DFT results

Compound  Space group  Theory  Remark  Result
Y2B3C  Pmm2  r2SCAN  -  cell volume V (6 atoms) 68.10 Å³
L12 ZrIr3  Pm-3m  r2SCAN  -  cell volume V (4 atoms) 61.88 Å³
Cs2TlScI6  Fm-3m  r2SCAN  -  cell volume V 1926 Å³; number of atoms in the cell 40; volume per atom 48.16 Å³
tantalum gallium oxide (TaGa$_2$O$_4$)  Imma  r2SCAN  -  cell volume V 392.6 Å³; number of atoms in the cell 28; volume per atom 14.02 Å³
rubidium yttrium chromium oxide (Rb$_3$Y$_2$CrO$_6$)  C2/m  r2SCAN  -  cell volume V 375.4 Å³; number of atoms in the cell 24; volume per atom 15.64 Å³
C$_{10}$H$_4$BrFO$_3$  P2$_1$2$_1$2$_1$  r2SCAN+rVV10  -  cell volume V (76 atoms) 861.8 Å³
Al$_5$Mg$_2$Ba$_2$LiN$_8$  P$\bar{1}$  HSE06  -  cell volume V 445.3 Å³; number of atoms in the cell 36
YGa2Si2  P-3m1  HSE06  -  cell volume V 100.8 Å³; number of formula units Z 1; volume per atom 20.15 Å³
P2-sodium cobalt oxide  P6$_3$/mmc  r2SCANh  -  cell volume V 73.92 Å³; number of formula units Z 2
NbSi$_3$C$_2$Ge$_2$  P$\bar{4}$m2  r2SCAN  -  cell volume V (Z = 1) 117.0 Å³; volume per atom 14.63 Å³
NiBrCl  Cc  rev-vdW-DF2  -  cell volume V 281.7 Å³; number of formula units Z 4; volume per atom 23.47 Å³
Au$_2$SrBa$_3$O$_4$I$_2$  Cm  PBEsol  -  cell volume V (24 atoms) 643.8 Å³; volume per atom 26.82 Å³
intermetallic Mn$_2$Fe$_3$Ni$_5$  P4/mmm  MACE-MPA-0 (machine-learned potential)  -  cell volume V 115.4 Å³; number of atoms in the cell 10; volume per atom 11.54 Å³
B6PN5  P31m  GFN1-xTB (tight binding)  -  cell volume V 82.18 Å³; number of formula units Z 1
phenacite-type lithium molybdate  -  PBE0  -  cell volume V (hexagonal axes) 1709 Å³; number of atoms in the cell 126
ScPt8  I4/mmm  PBEsol  -  cell volume V 273.6 Å³; number of atoms in the cell 18
titanium tungsten nitride (TiW$_2$N$_4$)  Pnnm  r2SCAN  -  cell volume V 147.6 Å³; number of atoms in the cell 14
PbHF$_3$  P2$_1$/m  r2SCAN+rVV10  -  cell volume V (Z = 2) 139.8 Å³; volume per atom 13.98 Å³
Sr3Zn  P4/mmm  vdW-DF2  -  cell volume V 158.2 Å³; number of formula units Z 1
intermetallic HfMn$_3$Rh$_4$  Im$\bar{3}$m  r2SCAN  -  cell volume V 236.8 Å³; number of atoms in the cell 16
beta-lead(II) oxide  -  r2SCAN+rVV10  -  cell volume V 153.8 Å³; number of formula units Z 4
PbCrF6  R-3  SevenNet-0 (machine-learned potential)  doubtful: it relaxed to a cell whose proportions differ from the given one's by over 8%  cell volume V (hexagonal axes) 431.6 Å³; number of formula units Z 3
tin zinc selenide (SnZnSe$_2$)  R3m  PBE+D3(BJ)  -  cell volume V (hexagonal axes, 12 atoms) 320.7 Å³
intermetallic PdAg  Pmmn  MS1  -  cell volume V (4 atoms) 62.97 Å³
intermetallic IrPt$_4$  I4/m  HSE06  -  cell volume V (10 atoms) 148.8 Å³
W3MoB8  P3m1  PBE  -  cell volume V 110.6 Å³; number of atoms in the cell 12
ZrN  P63/mmc  PBEsol  doubtful  cell volume V 54.99 Å³; number of atoms in the cell 4
yttrium zirconium nitride (YZr$_4$N$_6$)  Cmcm  r2SCAN  -  cell volume V 561.4 Å³; number of formula units Z 4
Sb$_3$S$_4$Cl  P2$_1$  r2SCAN+rVV10  -  cell volume V 408.5 Å³; number of formula units Z 2
cadmium gallium oxide (Cd$_2$Ga$_2$O$_5$)  R3m  MACE-MPA-0 (machine-learned potential)  -  cell volume V (hexagonal axes, 27 atoms) 354.7 Å³
cubic perovskite potassium manganese fluoride  -  RPBE  -  cell volume V (Z = 1) 81.50 Å³
CaScO$_4$B  Pnma  r2SCAN  -  cell volume V (Z = 4) 322.3 Å³